{"formula": "spinel mercury thiochromite", "xc": "r2SCAN+DMFT at 600 K with a fixed double counting, paramagnetic", "paramagnet's largest lasting local moment along one axis by DMFT [μB]": 3.10}